DFT results

Q: What does DFT-HSE06 give for NiNb₂O₆ in C2/m, no. 12?
A: The maximum absolute site-projected moment within Ni spheres is 1.71 μB.